We ran r2SCAN with HSE06 band edges on v(Zn) in orthorhombic ZnSiAsP (No. 24) (at the chemical potential limit most favorable to the defect) (remark: further charges may be stable) and found that its formation energy (charge +2, Fermi level at VBM) is 2.32 eV, its formation energy (charge +1, Fermi level at VBM) is 2.80 eV and its formation energy (charge -2, Fermi level at VBM) is 3.35 eV.
We ran r2SCAN+rVV10 with HSE06 band edges on Gd(Ag) in monoclinic BaAgScSe₃ (No. 11) (at the chemical potential limit most favorable to the defect) (remark: further charges may be stable) and found that its formation energy (charge +1, Fermi level at VBM) is 2.94 eV and its formation energy (charge 0, Fermi level at VBM) is 4.33 eV.
When Ho(Y) in orthorhombic YSi₃N₅ (No. 19) (at the chemical potential limit most favorable to the defect) is calculated with r2SCAN with HSE06 band edges (remark: further charges may be stable), the formation energy (charge 0, Fermi level at VBM) is 0.13 eV.
When In(Li) in monoclinic Li₄InAsO₆ (No. 5) (2a site (0, 0.67, 0), most favorable growth conditions for the defect) is calculated with r2SCAN with HSE06 band edges (remark: further charges may be stable), the formation energy (charge +2, Fermi level at VBM) is -4.50 eV.
We ran r2SCAN with HSE06 band edges on Znᵢ in rhombohedral ZnSnF₆ (No. 148) (at the chemical potential limit most favorable to the defect) (remark: further charges may be stable) and found that its formation energy (charge +2, Fermi level at VBM) is -7.29 eV, its formation energy (charge +1, Fermi level at VBM) is -2.41 eV and its formation energy (charge 0, Fermi level at VBM) is 2.27 eV.
When F(Se) in monoclinic Cu₃GaAl₂Se₆ (No. 5) (4c site at fractional coordinates (0.25, 0.38, 0.0), growth optimized for forming this defect) is calculated with r2SCAN with HSE06 band edges (remark: further charges may be stable), the formation energy (charge +1, Fermi level at VBM) is 1.35 eV, the formation energy (charge 0, Fermi level at VBM) is 2.49 eV and the formation energy (charge -1, Fermi level at VBM) is 3.57 eV.
We ran r2SCAN with HSE06 band edges on Ti(Ta) in rhombohedral Na₂Ta₄O₁₁ (No. 167) (18e site, x = 0.36, y = 0, z = 0.25, in the growth limit that most favours the defect) and found that its formation energy (charge -1, Fermi level at VBM) is 2.86 eV and its formation energy (charge -2, Fermi level at VBM) is 7.43 eV.
We ran r2SCAN with HSE06 band edges on v(Sr) in orthorhombic SrCu₂GeSe₄ (No. 40) (at the chemical potential limit most favorable to the defect) (remark: further charges may be stable) and found that its formation energy (charge -1, Fermi level at VBM) is 2.23 eV and its formation energy (charge -2, Fermi level at VBM) is 2.47 eV.
We ran r2SCAN with HSE06 band edges on Al(Zn) in brannerite-type ZnV₂O₆ (at the chemical potential limit most favorable to the defect) (remark: further charges may be stable) and found that its formation energy (charge +1, Fermi level at VBM) is -2.08 eV and its formation energy (charge 0, Fermi level at VBM) is 1.04 eV.
When N on O's site in Ca2B6O11 (P21/c) (site 4e at 0.11 0.64 0.03, in the growth that favours it most) is calculated with r2SCAN with HSE06 band edges, the formation energy (charge 0, Fermi level at VBM) is 2.71 eV and the formation energy (charge -1, Fermi level at VBM) is 5.12 eV.
We ran r2SCAN+rVV10 with HSE06 band edges on v(Tl) in tetragonal LiTlS (No. 129) (at the chemical potential limit most favorable to the defect) and found that its formation energy (charge 0, Fermi level at VBM) is 1.27 eV and its formation energy (charge -1, Fermi level at VBM) is 1.28 eV.
When v(Si) in monoclinic Cu₂MgSiTeSe₃ (No. 8) (at the chemical potential limit most favorable to the defect) is calculated with r2SCAN with HSE06 band edges, the formation energy (charge +2, Fermi level at VBM) is 1.79 eV, the formation energy (charge +1, Fermi level at VBM) is 2.41 eV, the formation energy (charge -3, Fermi level at VBM) is 6.08 eV and the formation energy (charge -4, Fermi level at VBM) is 8.23 eV.
We ran r2SCAN with HSE06 band edges on K(Cd) in rhombohedral K₂Cd(SeO₃)₂ (No. 166) (at the chemical potential limit most favorable to the defect) (remark: further charges may be stable) and found that its formation energy (charge 0, Fermi level at VBM) is 1.55 eV and its formation energy (charge -1, Fermi level at VBM) is 2.93 eV.
When F(Te) in cubic ordered Mg₀.₂₅Hg₀.₇₅Te (No. 215) (at the chemical potential limit most favorable to the defect) is calculated with r2SCAN+rVV10 with HSE06 band edges, the formation energy (charge +1, Fermi level at VBM) is 1.53 eV, the formation energy (charge 0, Fermi level at VBM) is 2.29 eV and the formation energy (charge -1, Fermi level at VBM) is 3.11 eV.
We ran r2SCAN with HSE06 band edges on Mn on Sc's site in zircon-type ScAsO4 (I41/amd) (in the growth that favours it most) (remark: further charges may be stable) and found that its formation energy (charge -1, Fermi level at VBM) is 3.68 eV, its formation energy (charge -2, Fermi level at VBM) is 9.40 eV and its formation energy (charge -3, Fermi level at VBM) is 15.09 eV.
When Sn(In) in monoclinic Cu₃In₂GaSe₆ (No. 5) (2b lattice site, (x, y, z) = (0, 0.75, 0.5), growth limit where this defect forms most easily) is calculated with r2SCAN with HSE06 band edges, the formation energy (charge +1, Fermi level at VBM) is -0.24 eV, the formation energy (charge 0, Fermi level at VBM) is 0.70 eV and the formation energy (charge -1, Fermi level at VBM) is 1.99 eV.